Computed values

Within OFR2, Ge is found to have a lattice constant a of 5.646 Å. In the lab, it shows a = 5.66 Å (298 K).
AlCoF₆Li (#102) was studied in r²SCAN+U, where its Curie Weiss temperature equals -0.98 K.
Within DFT (r2SCAN), a neutral missing oxygen atom in Cu₂O₂Sr (#141) (O-rich) is found to have a unrelaxed formation energy of 4.75 eV and a change of net moment of 0.0 μB.
A substitutional rhodium impurity at the indium site in GaInO₄Zn (#160) was studied in DD-RSH-CAM (remark: further charges may be stable), where its zero phonon line (electron capture at charge +1) equals 2.52 eV, its relaxation energy (electron capture at charge +1) equals 0.78 eV, its mean phonon energy (electron capture at charge +1) equals 71 meV, its lower bound on the Huang Rhys factor (electron capture at charge +1) equals 11.0, its classical barrier to nonradiative capture (electron capture at charge +1) equals 0.98 eV and its emission peak if radiative (electron capture at charge +1) equals 1.74 eV.
(H₃O)FeMo₂O₈·2H₂O (#1) was studied in hybrid DFT (HSE06), where its sizes of the largest moments within atomic spheres (Fe) equals 4.06 μB.
Within r²SCAN with HSE06 band edges, a substitutional fluorine impurity at the oxygen site in AgAsO₆Te (#163) (in equilibrium with the phases into which the crystal would decompose) (remark: further charges may be stable) is found to have a formation energy with Fermi level in mid gap of 1.05 eV.
Pt6CdAg3 (Pm) was studied in r²SCAN+SOC, where its density of states within about 0.2 eV of the Fermi level equals 0.539 states/eV per atom.
the (110) CIn₂Y₆ surface (#225) (a half-occupied layer of Y termination above Y₂In₂C) was studied in DFT (r2SCAN), where its outer atoms move out from slab middle (Y) equals -0.04 Å.
ThRu2GeSi (I4mm) was studied in DFT (r2SCAN), where its states at the Fermi level per eV per atom of its element (Th 6d) equals 0.55, its states at the Fermi level per eV per atom of its element (Th 5f) equals 0.22, its states at the Fermi level per eV per atom of its element (Ru 4d) equals 0.42, its states at the Fermi level per eV per atom of its element (Ge 4s) equals 0.023, its states at the Fermi level per eV per atom of its element (Ge 4p) equals 0.20 and its states at the Fermi level per eV per atom of its element (Si 3p) equals 0.15.
Within r²SCAN+rVV10, In(101) on PbWO4(101) (scheelite structure) (remark: this method failed a lab check: a work of adhesion's change between two substrates) is found to have a work of separation of 0.420 J/m², a work of adhesion (at most twice the metal's surface energy) of 0.423 J/m² and a contact angle of 100 degrees.
YSi3 (I4/mmm) was studied in DFT (r2SCAN) (remark: without LO-TO splitting), where its highest zone-center phonon frequency equals 404 cm⁻¹.
Within PET-OMat-S (machine-learned potential), Ag2InSn3 (Fmm2) is found to have a volume of 24.0 Å³ per atom.
O₉Ta₄ (#15) was studied in hybrid DFT (HSE06), where its calculated band gap equals 1.38 eV.
the (0001) Mn₂O₈Sr₃ surface (#166) (Sr termination above 3 O) was studied in r²SCAN+U, where its mean surface energy equals 0.68 J/m², its filled surface states above valence top equals 0.17 eV and its mean tensile surface stress averaged over directions equals 0.1 N/m.
Hg₂MgTe₃ (#9) was studied in r²SCAN+rVV10, where its elastic constant (C11) equals 62.3 GPa, its elastic constant (C12) equals 32.3 GPa, its elastic constant (C13) equals 28.7 GPa, its elastic constant (C22) equals 62.6 GPa, its elastic constant (C23) equals 28.8 GPa and its elastic constant (C33) equals 67.5 GPa.
Within DFT (r2SCAN), Hg₃Te₅Zn₂ (#119) (remark: doubtful: the gap is so narrow that the bands may be inverted) is found to have a hole mass (harmonic mean over directions) of 0.060 m_e.
CrLi₂N₃Sr (#61) was studied in hybrid DFT (HSE06), where its calculated band gap equals 2.31 eV.
AgTe₂Y (#113) was studied in r²SCAN+rVV10 and r²SCAN (remark: signs depend on the cell's orientation), where its piezoelectric stress coefficient (e14) equals -0.09 C/m² and its piezoelectric stress coefficient (e36) equals -0.55 C/m².
Within hybrid DFT (HSE06), L12 Al₃Ti (+1% biaxial strain in the (001) plane) (remark: without LO-TO splitting) is found to have a highest zone-center phonon frequency of 349 cm⁻¹.
the (111) spinel GeNi₂O₄ surface (a half-occupied layer of Ni termination above 4 O) was studied in r²SCAN+U, where its outer atoms move out from slab middle (Ni) equals -0.44 Å.
Within r²SCAN with HSE06 band edges, a missing phosphorus atom in AlGaP₂ (#160) (site 3a at 0 0 0.62) (remark: further charges may be stable) is found to have an emission width at 300 K (hole capture at charge 0) of 0.36 eV.
A gallium interstitial in Ga₂MgO₄ (#91) (in the growth that favours it most) was studied in r²SCAN with HSE06 band edges, where its formation energy with Fermi level at valence band top (charge +3) equals -5.45 eV, its formation energy with Fermi level at valence band top (charge +1) equals 2.43 eV and its formation energy with Fermi level at valence band top (charge 0) equals 7.14 eV.
Within r²SCAN+U, CaBiMnO5 (P21/c) is found to have a quadrupole coupling size (Bi) of 657 MHz, a highest NQR line (Bi) of 108 MHz, a field gradient Vzz (Mn) of -1.55 ×10²¹ V/m², a field gradient's asymmetry (Mn) of 0.86, a quadrupole coupling size (Mn) of 12.4 MHz and a highest NQR line (Mn) of 3.35 MHz.
Within PET-OMat-S (machine-learned potential), MgPb₃S₅Sn (#160) is found to have a lowest optical phonon at the zone centre (negative if imaginary) of 31.92 cm⁻¹.
MnNi₅ (#189) was studied in DFT (r2SCAN), where its elastic constant (C11) equals 305 GPa, its elastic constant (C12) equals 156 GPa, its elastic constant (C13) equals 113 GPa, its elastic constant (C33) equals 378 GPa and its elastic constant (C44) equals 68.4 GPa.
Al₉CaLa₂ (#166) was studied in DFT (r2SCAN), where its quadrupole coupling size (La) equals 0.438 MHz and its highest NQR line (La) equals 0.094 MHz.
Within r²SCAN+rVV10, zircon-type TaBO₄ (110)/cubic GeTe (100) is found to have a work of separation of 0.439 J/m², a shortest distance across of 1.92 Å and an interface dipole of 0.736 eV.
Within DFT (r2SCAN), C₃Mn₂U₂ (#12) is found to have a net magnetic moment of 0.00 μB per atom.
Within r²SCAN+rVV10, amorphous Zr₀.₆₉Hf₀.₂₄Al₀.₀₇O₀.₇₉N₀.₇₉ (remark: a learned potential made the glass; this method failed its lab check; its conductivities tend to be low) is found to have a Allen-Feldman thermal conductivity at 300 K of 0.893 W/(m K) and a thermal diffusivity at 300 K of 0.372 mm²/s.
Within hybrid DFT (HSE06), CdMg₅O₈Zn₂ (#123) is found to have a lattice constant a of 3.060 Å, a lattice constant c of 17.21 Å, a density of 5.079 g/cm³, a mean distance to the nearest neighbour of 2.085 Å, a shortest distance from O to its first shell of neighbours of 2.054 Å and a longest distance from O to its first shell of neighbours of 2.373 Å.
Within WC, Al₂In (#164) (-3% biaxial strain in the (0001) plane, other dimensions held) is found to have a lowest optical phonon at the zone centre (negative if imaginary) of 43.54 cm⁻¹.
Within DFT (r2SCAN), the interface between Sc and Al₂O₃ (remark: a learned potential made the glass) is found to have a work function of the parted electrode of 3.189 eV and a unrelaxed work of separation of 4.397 J/m².